First-principles data

According to DFT-r2SCAN, IrYZr in P-62m has a states at the Fermi level of 0.91 per eV per atom.
According to DFT-r2SCAN, FeSiZr in Pnma has a states at the Fermi level of 0.25 per eV per atom.
According to DFT-r2SCAN, CoGaLa4 in C2/c has a states at the Fermi level of 0.90 per eV per atom.
According to DFT-r2SCAN, AuCu3-type YTl3 in Pm-3m has a states at the Fermi level of 0.49 per eV per atom.
At the DFT-r2SCAN level, SrCaIr2N2 in P-4m2 shows a states at the Fermi level of 0.26 per eV per atom.
According to DFT-r2SCAN, Ca2Mg3Sr2 in Cmmm has a states at the Fermi level of 0.79 per eV per atom.
At the DFT-r2SCAN level, IrMoPtV in Pmmm shows a states at the Fermi level of 0.51 per eV per atom.
At the r2SCAN+rVV10 level, Te5V in Cmcm shows a states at the Fermi level of 0.12 per eV per atom.
According to DFT-r2SCAN, N2TaZr3 in Cmcm has a states at the Fermi level of 0.37 per eV per atom.
According to DFT-r2SCAN, CuHfTiZn in F-43m has a states at the Fermi level of 0.67 per eV per atom.
According to DFT-r2SCAN, Fe7Si2Y3 in R-3m has a states at the Fermi level of 0.45 per eV per atom.
At the DFT-r2SCAN level, Cu10LaMg in Pmmm shows a states at the Fermi level of 0.39 per eV per atom.
According to r2SCAN+rVV10, AsAuGeSn in R3m has a states at the Fermi level of 0.33 per eV per atom.
At the DFT-r2SCAN level, CeNa2S4Ti in P2/m shows a states at the Fermi level of 0.40 per eV per atom.
At the DFT-r2SCAN level, Hf2P3Y in P-3m1 shows a states at the Fermi level of 0.30 per eV per atom.
According to DFT-r2SCAN, Au2InMg8 in C2/m has a states at the Fermi level of 0.39 per eV per atom.